Simulation summary

hybrid DFT (HSE06) predicts that a H-on-O substitution (HO) in In<sub>0.1429</sub>Ga<sub>0.1429</sub>Zn<sub>0.1429</sub>O<sub>0.5714</sub> glass (mean over sites) (remark: this method missed its lab check; a learned potential made the glass; only 1 of 6 sites gave a value) has a vertical CTL (-1 → 0) vs. VBM of 1.46 eV and an energy separation from the vertical -1 → 0 level up to the conduction band edge of 1.31 eV.
hybrid DFT (HSE06) predicts that Fe in an interstitial position ($\mathrm{Fe_{i}}$) in amorphous O$_{66.67}$Ti$_{33.33}$ (arithmetic mean over sites) (remark: this method missed its lab check; a learned potential made the glass; only 1 of 6 sites gave a value) has a vertical CTL (+1 → +2) vs. VBM of 2.27 eV and an energy separation from the vertical +1 → +2 level up to the conduction band edge of 2.00 eV.